Computed values

Compound & Symmetry & Functional & Remark & Result \\
\hline
ordered La$_2$BiSb$_{0.5}$As$_{0.5}$ & P2/m & r2SCAN+rVV10 & - & N(E$_F$) with SOC 0.12 per eV per atom \\
Cs3MoO3Cl3 & R3 & DFT (r2SCAN) & doubtful & directional harmonic mean hole mass ⟨1/m$_h$*⟩⁻¹ 3.401 m_e \\